DFT results

According to HSE06 (on a learned potential's structures, which DFT didn't relax again where its forces were small, with any size correction from that potential's own relaxations, and in HSE06's lattice), Mg3V2O8 in Cmce has a lowest barrier to long-range interstitial Cu migration with the HSE06 hybrid functional of 0.786 eV.